Simulation summary

## Al2SnGeO7 in Cm
hybrid DFT (HSE06) results
mean distance from the Al site to its 6 nearest neighbours: 2.054 Å